DFT results

formula; symmetry; functional; bulk modulus B [GPa]
MoIr; P4/mmm; DFT (r2SCAN); 334